Compound & Space group & Theory & Mean distance from Bi to its nearest neighbour [Å] \\
\hline
HBiS₂ & C2/m & rVV10 & 2.764 \\